Simulation summary

Crystal, Symmetry, Method, Remark, ΔE_mix vs. I-4 Cu2GaBSe4 and I-4 Cu2GaBTe4 [meV atom⁻¹]
B1 Cu2 Ga1 Se2 Te2, No. 5, r2SCANh, doubtful: it includes the strain energy of another functional's geometry, 26.06